CoNi2Sn3 [P-3m1] was studied in AM05, where its density of states within about 0.2 eV of the Fermi level equals 0.492 states/eV per atom.
Within DFT-r2SCAN, NbAgAu2 [P4/mmm] is found to have a states at Fermi level with spin-orbit coupling of 0.62 per eV per atom.